HfTi2AlB (P4/mmm) by DFT-r2SCAN => conventional cell volume 82.63 Å³, number of atoms in the cell 5
PtPd3Cu3 (R-3) by SevenNet-l3i5 (machine-learned potential) => conventional cell volume (hexagonal axes, Z = 6) 582.9 Å³
GeIr2O7 (C2221) by DFT-r2SCAN => conventional cell volume (160 atoms) 1714 Å³
Ti4RhCo3 (P4/mmm) by DFT-PBEsol => conventional cell volume (8 atoms) 104.5 Å³, volume per atom 13.07 Å³
Ni3Al4 (C2/m) by DFT-PBE => conventional cell volume 202.8 Å³, number of formula units Z 2
TiFe2Al5 (I4/mmm) by MACE-MPA-0 (machine-learned potential) (remark: doubtful: it relaxed to a cell whose proportions differ from the given one's by over 8%) => conventional cell volume 221.9 Å³, number of formula units Z 2
TlAg3Te2 (Ama2) by DFT-PBE => conventional cell volume (24 atoms) 668.4 Å³, volume per atom 27.85 Å³
Mn2Pd3 (Cmmm) by DFT-r2SCAN => conventional cell volume 296.0 Å³, number of formula units Z 4
RbBaHgBi (F-43m) by PET-MAD-S 1.6 (machine-learned potential) => conventional cell volume 632.7 Å³, number of formula units Z 4
beta-Ti3Au (Pm-3n) by DFT (LDA) => conventional cell volume (8 atoms) 124.2 Å³
LiMgZn3Al (R3m) by r2SCAN+D3(BJ) => conventional cell volume (hexagonal axes) 283.3 Å³, number of atoms in the cell 18, volume per atom 15.74 Å³
Li2PbSn (P4/mmm) by SCAN => conventional cell volume 83.44 Å³, number of formula units Z 1
CaTi2O5 (Cmcm) by DFT (LDA) => conventional cell volume (Z = 4) 454.8 Å³, volume per atom 14.21 Å³
VFe5Cu2 (I4/mmm) by SevenNet-0 (machine-learned potential) => conventional cell volume 185.7 Å³, number of atoms in the cell 16
CoRuMoO6 (P42nm) by r2SCAN+rVV10 => conventional cell volume 178.2 Å³, number of formula units Z 2, volume per atom 9.900 Å³
MnV2O4 (Fd-3m) by HSEsol => conventional cell volume 599.2 Å³, number of formula units Z 8, volume per atom 10.70 Å³
CaAgBi (P63mc) by DFT-PBE => conventional cell volume 163.4 Å³, number of atoms in the cell 6
MgCr2O2Cl4 (P21/c) by r2SCAN+rVV10 => conventional cell volume 336.2 Å³, number of atoms in the cell 18, volume per atom 18.68 Å³
InGeSb (Pbcn) by r2SCAN+rVV10 => conventional cell volume (24 atoms) 727.0 Å³
Ca5MgTe5S (Cm) by DFT-r2SCAN => conventional cell volume 722.5 Å³, number of atoms in the cell 24
Ge2CO6 (C2) by MACE-MPA-0 (machine-learned potential) => conventional cell volume (18 atoms) 211.3 Å³
PtTe2 (P-3m1) by optB86b-vdW => conventional cell volume (3 atoms) 75.12 Å³
PbCdSnTe3 (P3m1) by DFT-r2SCAN => conventional cell volume (6 atoms) 190.2 Å³, volume per atom 31.71 Å³
θ-TaN by MACE-MPA-0 (machine-learned potential) => conventional cell volume (Z = 1) 21.71 Å³